First-principles data

According to r2SCAN meta-GGA, tetragonal Ti$_{3}$Fe$_{4}$Ga (P4/mmm) (under biaxial strain of +4.5% in the (001) plane, other dimensions fixed) (remark: doubtful) has a density of states N(E) averaged over approximately E$_{F}$ ± 0.2 eV of 0.579 states/eV per atom.

According to AM05, monoclinic Mo$_{2}$Cr$_{3}$C$_{2}$ (C2/m) (remark: doubtful: the average over energy may be far from the value at the Fermi level itself, and can even change the other way) has a density of states N(E) averaged over approximately E$_{F}$ ± 0.2 eV of 0.708 states/eV per atom.

At the r2SCAN meta-GGA level, tetragonal CaCdYZn (P4mm) (lattice fixed to that of CaMgYZn) shows a density of states N(E) averaged over approximately E$_{F}$ ± 0.2 eV of 0.657 states/eV per atom, an average v$_{F}$ of 4.153 10⁵ m/s, a directionally averaged bare plasma frequency of 4.036 eV, an intraband plasma frequency ω$_{p}$ (E ∥ ab) of 4.125 eV, a c-axis Drude plasma frequency of 3.852 eV and a directionally averaged resistivity–mean free path product of 17.00 10⁻¹⁶ Ω m².

At the HSE06 hybrid DFT level, the (11-20) hexagonal Ag$_{3}$Al surface (P-6m2) (7.2-Å-thick slab) shows a density of states N(E) averaged over approximately E$_{F}$ ± 0.2 eV of 0.230 states/eV per atom.

According to DFT (PBEsol), WAlO4 (Cmmm) (+1.5% biaxial strain in the (001) plane) has a density of states N(E) averaged over approximately E$_{F}$ ± 0.2 eV of 0.225 states/eV per atom, an energy relative to the unstrained structure of 6.966 meV/atom and an avg. in-plane stress (+ = tension) of 7.358 GPa.

According to r2SCAN meta-GGA, tetragonal ScPd$_{8}$ (I4/mmm) has a density of states N(E) averaged over approximately E$_{F}$ ± 0.2 eV of 0.999 states/eV per atom.

At the DFT (PBEsol) level, rhombohedral Ti$_{3}$Mg$_{2}$ (R-3m) (under biaxial strain of -1.6% in the (0001) plane) shows a density of states N(E) averaged over approximately E$_{F}$ ± 0.2 eV of 1.267 states/eV per atom, a spin polarisation near the Fermi level of 0.56 %, a max. atomic spin moment m$_{s}$ of 0.762 μB, an energy relative to the unstrained structure of 4.502 meV/atom and an avg. in-plane stress (+ = tension) of -2.565 GPa.

At the r2SCAN meta-GGA level, VGa (Cmcm) (-0.75% biaxial strain in the (001) plane) shows a density of states N(E) averaged over approximately E$_{F}$ ± 0.2 eV of 0.456 states/eV per atom, an average v$_{F}$ of 2.998 10⁵ m/s, an energy relative to the unstrained structure of 1.085 meV/atom and an avg. in-plane stress (+ = tension) of -1.756 GPa.

At the OFR2 level, rhombohedral Y$_{2}$Rh$_{3}$Cu (R-3m) shows a density of states N(E) averaged over approximately E$_{F}$ ± 0.2 eV of 0.737 states/eV per atom.

At the optB88-vdW level, LaAuGa6 (P4/mmm) (+3% biaxial strain in the (001) plane) shows a density of states N(E) averaged over approximately E$_{F}$ ± 0.2 eV of 0.304 states/eV per atom.

According to r2SCAN meta-GGA, trigonal Ni$_{2}$Ga$_{2}$Sn (P-3m1) (under biaxial strain of -4.5% in the (0001) plane) has a density of states N(E) averaged over approximately E$_{F}$ ± 0.2 eV of 0.270 states/eV per atom, an energy relative to the unstrained structure of 43.00 meV/atom and an avg. in-plane stress (+ = tension) of -10.22 GPa.

At the LDA (VWN) level, trigonal HfNbN$_{2}$ (P-3m1) shows a density of states N(E) averaged over approximately E$_{F}$ ± 0.2 eV of 0.301 states/eV per atom.